Computed values

PdPtSi (No. 189) was studied in r²SCAN, where its N(EF) with SOC equals 0.18 per eV per atom.

Within r²SCAN, Sr2Pd4ZnSn3 (P-4m2) is found to have a N(EF) with SOC of 0.48 per eV per atom.

Rh4SbAs3 (No. 6) was studied in r²SCAN, where its N(EF) with SOC equals 0.44 per eV per atom.

CoPd2Pt6 (No. 187) was studied in r²SCAN, where its N(EF) with SOC equals 1.18 per eV per atom.